First-principles data

[r2SCAN+U] MoGdBa2O6 [No. 12]: energy above hull (E_hull) = 0.0 meV per atom, ρ_calc = 6.83 g cm⁻³
[GFN1-xTB (tight binding)] Al2InP3 [No. 119], +1% uniaxial strain along [001]: energy relative to the unstrained structure = 0.385 meV per atom, applied uniaxial stress (σ > 0 for tension) = 0.540 GPa
[MACE-MPA-0 (machine-learned potential)] Ir7NiTa4 [No. 12]: bulk modulus B0 = 323 GPa
[r2SCAN] Pd4CaSi4 [No. 137]: average volume per atom = 16 Å3/atom
[r2SCAN+U+rVV10] Fr3VBr6 [R-3c]: unsigned on-site spin magnetic moment (V, w/ SOC) = 1.86 μ_B, total spin moment (SOC included) = 2.00 μB per formula unit
[r2SCAN+rVV10] C11H17ClPd [No. 2]: electron density-of-states effective mass = 7.0 m_e, conduction band effective density of states Nc at room temperature = 4.7e+20 cm^-3, energy separation to the next conduction band = 0.06 eV, hole DOS effective mass = 18 m_e, hole effective density of states (Nv) at room temperature = 1.9e+21 cm^-3, energy separation ΔE to the next valence band = 0.20 eV
[r2SCAN + spin-orbit coupling] Sc2CaS4 [No. 62], electrons: (S²σ/τ)_max at T = 600 K subject to abs(S) ≥ 100 μV/K = 13 ×10¹⁰ W/(m K² s)
[HSE06 + spin-orbit coupling] GaAsSb (Sb fraction 0.9375)/AlAs (substrate: Al0.375Ga0.625As0.5625Sb0.4375(110)): conduction-band offset (AlAs minus GaAs0.0625Sb0.9375) = 0.0792 eV, valence-band offset (GaAs0.0625Sb0.9375 minus AlAs) = 1.36 eV, calculated band gap of GaAs0.0625Sb0.9375 = 0.384 eV, calculated band gap of AlAs = 1.83 eV
[r2SCAN] Ni2Sn2Sb [P21/m]: Ni 3d electron count per atom (filled states) = 9.0, EF-referenced center of mass of the occupied Ni 3d partial DOS = -2.11 eV, Sn 5s electron count per atom (filled states) = 1.6, EF-referenced center of mass of the occupied Sn 5s partial DOS = -7.35 eV, Sn 5p electron count per atom (filled states) = 2.6, EF-referenced center of mass of the occupied Sn 5p partial DOS = -3.76 eV
[r2SCAN+U] TlSrMoF6 [P-31c]: average volume per atom = 19 Å3/atom
[r2SCAN] Co2O5As [No. 15]: average volume per atom = 12 Å3/atom
[r2SCAN+U+rVV10] VFr2Br6 [No. 139]: electron effective mass in the ab plane = 1.7 m_e, electron m* (∥ c) = 4.0 m_e